formula  space group  case  method  remark  result
NaSbF6  Fm-3m  conduction electrons  HSE06+SOC  -  thermoelectric power (TEP) at 300 K with doping of 1e+18 per cubic centimetre -468 μV/K; thermoelectric power (TEP) at 300 K with doping of 1e+19 per cubic centimetre -273 μV/K; thermoelectric power (TEP) at 300 K with doping of 1e+20 per cubic centimetre -106 μV/K; thermoelectric power (TEP) at 300 K with doping of 1e+21 per cubic centimetre -26 μV/K
ordered ZnSe0.5S0.5  P3m1  hole-type charge carriers  r2SCAN+SOC  -  thermoelectric power (TEP) at 300 K with doping of 1e+18 per cubic centimetre 436 μV/K; thermoelectric power (TEP) at 300 K with doping of 1e+19 per cubic centimetre 246 μV/K; thermoelectric power (TEP) at 300 K with doping of 1e+20 per cubic centimetre 110 μV/K; thermoelectric power (TEP) at 300 K with doping of 1e+21 per cubic centimetre 45 μV/K
TlAlSe2  I4/mcm  electrons  HSE06+SOC  -  thermoelectric power (TEP) at 300 K with doping of 1e+18 per cubic centimetre -342 μV/K; thermoelectric power (TEP) at 300 K with doping of 1e+19 per cubic centimetre -160 μV/K; thermoelectric power (TEP) at 300 K with doping of 1e+20 per cubic centimetre -50 μV/K
Y3Cu3Sb4  I-43d  hole-type charge carriers  r2SCAN+SOC  The undoped crystal's own electrons and holes change the coefficient by 10 μV/K or more up to 10¹⁹ per cm³ at 600 K and up to 10²⁰ at 900 K, and the second set's often at heavier doping and lower temperature too. Those values, of which some even have their sign reversed, hang on the gap, and on giving electrons and holes the same relaxation time. r2SCAN usually makes a gap too narrow. HSE06 gives these bands a gap of 0.51 eV  thermoelectric power (TEP) at 300 K with doping of 1e+18 per cubic centimetre 552 μV/K; thermoelectric power (TEP) at 300 K with doping of 1e+19 per cubic centimetre 359 μV/K; thermoelectric power (TEP) at 300 K with doping of 1e+20 per cubic centimetre 174 μV/K; thermoelectric power (TEP) at 300 K with doping of 1e+21 per cubic centimetre 49 μV/K